{"formula": "La2NBi", "sg": "P4/nmm", "xc": "MACE-MPA-0 (machine-learned potential)", "lowest optical phonon frequency at Γ (imaginary shown as negative) [1/cm]": 36.01}
{"formula": "CdIn2GeSbAs3", "sg": "Cm", "case": "uniaxial strain ε = +0.75% along [010]", "xc": "PBEsol", "volume per atom [Å³/atom]": 28.1}